First-principles data

According to PBEsol+SOC, Al2 Ca3 Ir6 Nb3 Zn1 [F222] has a conventional cell volume of 1131 Å³ and a number of formula units Z of 4.

At the MACE-MPA-0 (machine-learned potential) level, Ge1 O4 Zr1 [Cmmm] shows a volume of the unit cell (Z = 2) of 138.4 Å³ and a volume per atom of 11.53 Å³.